Simulation summary

Lu₃HfN₄ (space group Pm3̄m) by r2SCAN, harmonic, at constant volume -> harmonic heat capacity at 298 K by r2SCAN 161.6 J/(mol K)
Rb₂CuNbTe₄ (space group Fddd) by r2SCAN+rVV10, harmonic, at constant volume -> harmonic heat capacity at 298 K by r2SCAN 193.6 J/(mol K)
TlPb₂ (space group P3̄m1) by r2SCAN, harmonic, at constant volume -> harmonic heat capacity at 298 K by r2SCAN 74.4 J/(mol K)
LiCoBeSi (space group F-43m) by r2SCAN, harmonic, at constant volume -> harmonic heat capacity at 298 K by r2SCAN 78.8 J/(mol K)
Hf₃Si₂ (space group P4/mbm) by r2SCAN, harmonic, at constant volume -> harmonic heat capacity at 298 K by r2SCAN 113.0 J/(mol K)
Zr₂ZnN (space group Cmcm) by r2SCAN, harmonic, at constant volume -> harmonic heat capacity at 298 K by r2SCAN 86.8 J/(mol K)
calcium selenate (CaSeO4) (space group I4₁/a) by r2SCAN+rVV10, harmonic, at constant volume -> harmonic heat capacity at 298 K by r2SCAN 108.6 J/(mol K)
Li₂ZnS₂ (space group P3m1) by r2SCAN+rVV10, harmonic, at constant volume -> harmonic heat capacity at 298 K by r2SCAN 108.5 J/(mol K)
Ba₃In₂O₆ (space group R3̄c) by r2SCAN, harmonic, at constant volume -> harmonic heat capacity at 298 K by r2SCAN 240 J/(mol K)
SrMo₂O₄(PO₄)₂ (space group P2₁/c), element: Sr by r2SCAN, harmonic, at constant volume -> harmonic heat capacity at 298 K by r2SCAN 284 J/(mol K)
Ti₄GaC₂ (space group Cmcm) by r2SCAN, harmonic, at constant volume -> harmonic heat capacity at 298 K by r2SCAN 137.9 J/(mol K)
LaPt₆B₂ (space group P6/mmm) by r2SCAN, harmonic, at constant volume -> harmonic heat capacity at 298 K by r2SCAN 198.0 J/(mol K)
YIr₃B (space group Pm3̄m) by r2SCAN, harmonic, at constant volume -> harmonic heat capacity at 298 K by r2SCAN 108.5 J/(mol K)
MgZn₂N₂ (space group P3̄m1) by r2SCAN, harmonic, at constant volume -> harmonic heat capacity at 298 K by r2SCAN 102.0 J/(mol K)
CrHf₂N₄ (space group P6₃/mmc) by r2SCAN, harmonic, at constant volume -> harmonic heat capacity at 298 K by r2SCAN 132.3 J/(mol K)
zircon-type tantalum orthoborate (TaBO4) by r2SCAN, harmonic, at constant volume -> harmonic heat capacity at 298 K by r2SCAN 88.8 J/(mol K)
ZrNi₅ (space group P6/mmm) by r2SCAN, harmonic, at constant volume -> harmonic heat capacity at 298 K by r2SCAN 137.4 J/(mol K)
Ba₂Sn₂Bi (space group Cmmm) by r2SCAN, harmonic, at constant volume -> harmonic heat capacity at 298 K by r2SCAN 123.0 J/(mol K)
double perovskite Ba₂YSbO₆ (space group Fm3̄m) by r2SCAN, harmonic, at constant volume -> harmonic heat capacity at 298 K by r2SCAN 204 J/(mol K)
Mn₃As (space group Cmcm) by r2SCAN, harmonic, at constant volume -> harmonic heat capacity at 298 K by r2SCAN 94.4 J/(mol K)
Hf₇B₄C₄ (space group Immm) by r2SCAN, harmonic, at constant volume -> harmonic heat capacity at 298 K by r2SCAN 276 J/(mol K)
Li₂SiSe₃ (space group Cmc2₁) by r2SCAN+D4, harmonic, at constant volume -> harmonic heat capacity at 298 K by r2SCAN 131.4 J/(mol K)
ScHfInN (space group P6̄m2) by r2SCAN, harmonic, at constant volume -> harmonic heat capacity at 298 K by r2SCAN 86.4 J/(mol K)
Cd₂Sn₂Bi₃P (space group C2) by r2SCAN+rVV10, harmonic, at constant volume -> harmonic heat capacity at 298 K by r2SCAN 192.0 J/(mol K)
ScWOs (space group Cmcm) by r2SCAN+rVV10, harmonic, at constant volume -> harmonic heat capacity at 298 K by r2SCAN 70.8 J/(mol K)
Ba₄Ge₃O₁₀ (space group C2/c) by r2SCAN, harmonic, at constant volume -> harmonic heat capacity at 298 K by r2SCAN 337 J/(mol K)
tungsten(V) oxide (W2O5) (space group Cmmm) by r2SCAN, harmonic, at constant volume -> harmonic heat capacity at 298 K by r2SCAN 128.1 J/(mol K)
MoZn₃ (space group Pm3̄m) by r2SCAN, harmonic, at constant volume -> harmonic heat capacity at 298 K by r2SCAN 93.6 J/(mol K)
Ir₆ZnGa₅ (space group Immm) by r2SCAN, harmonic, at constant volume -> harmonic heat capacity at 298 K by r2SCAN 284 J/(mol K)
Mn3Pd9Ga3Al (space group P4/mmm) by r2SCAN, harmonic, at constant volume -> harmonic heat capacity at 298 K by r2SCAN 379 J/(mol K)
HgInAsSe (space group R3m) by r2SCAN+rVV10, harmonic, at constant volume -> harmonic heat capacity at 298 K by r2SCAN 96.0 J/(mol K)
TiRe (space group Pm3̄m) by r2SCAN, harmonic, at constant volume -> harmonic heat capacity at 298 K by r2SCAN 45.8 J/(mol K)